crystal & symmetry & theory & result & expt. \\
\hline
magnetite (Fe3O4) & Fd-3m, no. 227 & DFT-PBEsol & modulus of elasticity in shear (isotropic) 56.0 GPa; isotropic Young's modulus 152 GPa; aggregate Poisson's ratio 0.362; c11 249 GPa; c12 151 GPa; c13 151 GPa & shear modulus = 60.3 GPa (magnetite, inverse spinel, single crystal, Voigt-Reuss-Hill average from single-crystal constants, GHz ultrasonic interferometry), Young's modulus = 219 GPa (magnetite), Poisson's ratio = 0.26 (magnetite), C11 = 273 GPa (magnetite, single crystal, 298 K), C12 = 108 GPa (magnetite, spinel, single crystal, 298 K) \\
Ga3Pd2Sr & P6/mmm, no. 191 & DFT (r2SCAN) & CIELAB lightness 79; a* 7; CIELAB yellow-blue coordinate b* 10; colour coordinate C* (CIELAB) 12 & - \\